Simulation summary

At the r2SCAN+rVV10 level, triclinic C18H20N6O6 (P-1) shows an electron mass 17° off the [1−10] direction of 4.4 m₀, an electron mass 12° off the [101] direction of 5.5 m₀ and an electron mass 5° off the [11−1] direction of 14 m₀.
According to DFT (r2SCAN), rhombohedral B6 Ga1 O12 P1 Zn3 (R3m) has an electron effective mass in the ab plane of 0.73 m₀ and an electron mass parallel to the c-axis of 0.45 m₀.
According to DFT (r2SCAN), monoclinic Bi1 O4 Y1 (P21/c) has an electron mass 9° off the [101] direction of 0.44 m₀, an electron effective mass along b of 0.45 m₀ and an electron mass 9° off the [10−1] direction of 0.53 m₀.
According to r2SCAN+rVV10, NbMoS4 (Pm) has an effective electron mass at 2° to the a direction of 0.55 m₀, an electron effective mass along b of 1.1 m₀ and an electron effective mass m_e* at 2° from the (001) normal of 20 m₀.